{"formula": "Pm-3m Cu3Au(100) on Fd-3m Bi2Ru2O7(100)", "xc": "r2SCAN+rVV10", "work of separation per unit area [J/m^2]": 1.71, "shortest nearest-neighbor distance across the interface [angstrom]": 1.93}
{"formula": "F-43m GaAs(100) on Fm-3m AgBr(100)", "xc": "r2SCAN+rVV10", "work of separation per unit area [J/m^2]": 0.843, "shortest nearest-neighbor distance across the interface [angstrom]": 2.63, "interfacial dipole energy [eV]": 0.509}
{"formula": "film of rhombohedral RbTmS2 (10-14) on palmierite-type Ba3V2O8 (01-12)", "xc": "r2SCAN+rVV10", "work of separation per unit area [J/m^2]": 0.69, "shortest nearest-neighbor distance across the interface [angstrom]": 2.27, "interfacial dipole energy [eV]": 1.03}
{"formula": "film of tetragonal SnO (001) on tetragonal Ga2AsP (100) [zincblende (110)]", "xc": "r2SCAN+rVV10", "work of separation per unit area [J/m^2]": 0.533, "shortest nearest-neighbor distance across the interface [angstrom]": 2.72, "interfacial dipole energy [eV]": -0.867}